First-principles data

At the DFT (r2SCAN) level, Ni5La2B4 (space group C2/m) shows an ε_2 at 0.5 eV excluding the intraband (Drude) term of 40, an ε_2 at 0.75 eV excluding the intraband (Drude) term of 35, an ε_2 at 1 eV excluding the intraband (Drude) term of 32, an ε_2 at 1.25 eV excluding the intraband (Drude) term of 27, an ε_2 at 1.5 eV excluding the intraband (Drude) term of 25 and an ε_2 at 2 eV excluding the intraband (Drude) term of 18.

At the DFT (r2SCAN) level, Ti4TaIn (space group C2/m) shows a largest spin magnetic moment in an atom-centered sphere of 0.66 Bohr magnetons.

At the r2SCAN+rVV10 level, AlGe2Te (space group P-3m1) shows a magnetic moment per atom of 0.0 Bohr magnetons per atom.

According to DFT (r2SCAN), Mg3Y2Ba (space group P4/mmm) has a formation enthalpy of -0.1 eV/atom.

At the DFT (r2SCAN) level, IrBa2O6 (10-11) (space group P6_3mc) (Ba-terminated, with O beneath) shows a work function of 4.0 eV.

At the r2SCAN+rVV10 level, C6H2Cl3I (space group P2_1/c) shows an iodine electric field gradient (V_zz) of 121 ×10²¹ V/m², an asymmetry parameter η of the I EFG tensor of 0.11, a magnitude of C_Q(I) of 2009 MHz and a highest I NQR frequency of 601 MHz.

According to DFT (r2SCAN), TaTiS3 (space group P2_1/m) has a Drude plasma frequency of 2.48 eV, a v_F,rms of 3.32 ×10⁵ m/s, a product of electrical resistivity ρ and carrier mean free path λ of 27.8 ×10⁻¹⁶ Ω m², a lowest Drude plasma frequency of 2.13 eV, a maximum plasma frequency of 2.68 eV and a ρλ product along the best axis of 22.8 ×10⁻¹⁶ Ω m².

According to DFT (r2SCAN), TaNiPtCu (space group I-4m2) has a reflectivity (450 nm) of 50 %, a reflectivity (550 nm) of 54 %, a reflectivity (633 nm) of 53 % and a reflectivity (650 nm) of 52 %.

At the r2SCAN+D4 level, Bi2Na3K3 (space group P3m1) shows a theoretical widest band gap in the vicinity of the Fermi level of 0.372 eV and a theoretical E_LUMO − E_HOMO of 0.372 eV.

According to DFT (r2SCAN), BeZnSe2 (space group Pmn2_1) (T/K = 300) has a lattice thermal conductivity κ_L of an individual 100 nm crystallite along the a axis of 9.4 W m⁻¹ K⁻¹, a b-axis lattice thermal conductivity of a single 100 nm grain of 6.5 W m⁻¹ K⁻¹ and a κ_L ∥ c (within one 100 nm grain) of 6.5 W m⁻¹ K⁻¹.

At the DFT (r2SCAN) level, Ni4ErMg (space group F-43m) shows an electronic density of states near the Fermi level (within about 0.2 eV) of 0.760 states/eV per atom, a spin polarization near the Fermi level of -24.77 % and a maximum site-projected spin moment of 2.861 Bohr magnetons.

At the DFT (r2SCAN) level, Ta3YN6 (space group R3) shows a magnetic moment per atom of 0.0 Bohr magnetons per atom.